First-principles data

r2SCAN + SOC run on Ti3Ni4Sb4 (space group I-42m), electrons (remark: The undoped crystal's own electrons and holes change the coefficient by 10 μV/K or more up to 10¹⁸ per cm³ at 600 K and up to 10¹⁹ at 900 K, and the second set's often at heavier doping and lower temperature too. Those values hang on the gap, and on giving electrons and holes the same relaxation time. HSE06 gives these bands a gap of 0.81 eV) finished: Seebeck coefficient at 600 K (doping 1e+18 per cm³) = -545 μV/K, Seebeck coefficient at 600 K (doping 1e+19 per cm³) = -490 μV/K, Seebeck coefficient at 600 K (doping 1e+20 per cm³) = -298 μV/K, Seebeck coefficient at 600 K (doping 1e+21 per cm³) = -132 μV/K
DFT (r2SCAN) run on TiNbNi₂Si₄ (space group #99) finished: site moments (Ti) = 0.26 μB, site moments (Nb) = 0.11 μB, site moments (Ni) = 0.46 μB